First-principles data

With Ziman's formula (on r²SCAN's electron-phonon coupling, with PBEsol's spin-orbit correction), we obtain for Ir6Ti2B (Fm-3m) a (1/ρ)(dρ/dT) of the phonon-limited resistivity at 300 K in r2SCAN with any SOC correction of 0.360 % per K.